We ran r2SCAN on Fe3Ga (Immm) and found that its unit cell volume (8 atoms) is 97.84 Å³.
When Tl2O2ClI (Pmm2) is calculated with LDA, the volume of the unit cell is 136.1 Å³, the number of atoms in the cell is 6 and the volume per atom is 22.68 Å³.
When RuCo3Al4 (P4/mmm) is calculated with MACE-MPA-0 (machine-learned potential), the unit cell volume (8 atoms) is 97.11 Å³.
When BaAgSn (P63/mmc) is calculated with rev-vdW-DF2, the volume of the unit cell (6 atoms) is 198.2 Å³.
We ran MACE-MPA-0 (machine-learned potential) on FePtNi2 (P-6m2) and found that its unit cell volume (Z = 1) is 50.92 Å³.
We ran PBEsol on Ca3MgAsSe2Cl (Immm) and found that its volume of the conventional unit cell (Z = 2) is 384.5 Å³.
We ran r2SCAN+U on Sr3SnV12O32 (Cm) and found that its unit cell volume is 1361 Å³, its number of formula units Z is 2 and its volume per atom is 14.18 Å³.
We ran optB88-vdW on Li3Cl2At (Imm2) and found that its volume of the conventional unit cell is 300.4 Å³ and its number of atoms in the cell is 12.
We ran r2SCAN+rVV10 on Sc3AsTe3 (P21/m) and found that its conventional cell volume is 372.7 Å³ and its number of formula units Z is 2.
When Zr3TiCo2Ni2Ge4 (Pm) is calculated with r2SCAN+rVV10, the conventional cell volume (12 atoms) is 178.5 Å³.
When Pd2CuZn6 (P-62m) is calculated with PBEsol, the unit cell volume is 122.8 Å³, the number of formula units Z is 1 and the volume per atom is 13.64 Å³.
When TiNb2N3 (P-6m2) is calculated with PET-OMAD-S (machine-learned potential), the unit cell volume is 61.72 Å³, the number of atoms in the cell is 6 and the volume per atom is 10.29 Å³.
When ZrTaS4 (Cm) is calculated with HSE06+D3(BJ), the unit-cell volume is 235.5 Å³, the number of formula units Z is 2 and the volume per atom is 19.63 Å³.
We ran r2SCAN on Be2Hg2ZnS5 (I-4m2) and found that its unit cell volume is 391.5 Å³ and its number of atoms in the cell is 20.
When Ti3Cu4Sn4 (P-43m) is calculated with r2SCAN, the volume of the unit cell (Z = 1) is 213.5 Å³.
When AlTaO4 (C2/m) is calculated with r2SCAN, the unit cell volume (24 atoms) is 282.0 Å³.
When half-Heusler NbFeSb is calculated with PBEsol, the volume of the unit cell (Z = 4) is 204.1 Å³ and the volume per atom is 17.01 Å³.
When Co (Fm-3m) is calculated with EAM (force field), the volume of the unit cell (4 atoms) is 44.69 Å³.
When SmYCo10 (Pmmm) is calculated with PBE, the cell volume V is 167.2 Å³, the number of formula units Z is 1 and the volume per atom is 13.93 Å³.
We ran HSE06 on Pd4ZnGaP (P4/mmm) and found that its conventional cell volume (Z = 1) is 102.9 Å³ and its volume per atom is 14.71 Å³.
When Ca2Y2MnFeZr2O12 (Cc) is calculated with r2SCAN, the cell volume (Z = 4) is 966.4 Å³.
When Cd2ZnS3 (Imm2) is calculated with r2SCAN, the conventional cell volume is 279.4 Å³, the number of atoms in the cell is 12 and the volume per atom is 23.28 Å³.
When LiInF4 (Cmmm) is calculated with PBEsol, the unit cell volume is 146.1 Å³ and the number of atoms in the cell is 12.
We ran LDA on IrHf2TaO8 (Cmm2) and found that its unit cell volume is 278.7 Å³, its number of atoms in the cell is 24 and its volume per atom is 11.61 Å³.
When Pb2SnTiO6 (Amm2) is calculated with PBEsol, the unit cell volume is 262.1 Å³ and the number of atoms in the cell is 20.
We ran r2SCAN+U on BiCu3Ni4O12 (Im-3) and found that its unit-cell volume is 378.4 Å³, its number of formula units Z is 2 and its volume per atom is 9.460 Å³.
We ran SevenNet-l3i5 (machine-learned potential) on Ba2CaPbTe4 (P2/m) and found that its unit cell volume is 312.3 Å³ and its number of formula units Z is 1.
When HgZn3S3Se (P3m1) is calculated with r2SCAN, the unit cell volume is 173.6 Å³, the number of formula units Z is 1 and the volume per atom is 21.69 Å³.
We ran r2SCAN on NiHf2N2 (I4/mmm) and found that its conventional cell volume (Z = 2) is 116.5 Å³.
We ran PBEsol on Cd3HgZnTe5 (Cm) and found that its unit cell volume is 657.4 Å³ and its number of formula units Z is 2.
When CaAc2HfS6 (P21/c) is calculated with r2SCAN, the cell volume (20 atoms) is 507.4 Å³.
We ran PBEsol on simple cubic Sb and found that its volume of the unit cell (1 atom) is 28.75 Å³ and its volume per atom is 28.75 Å³.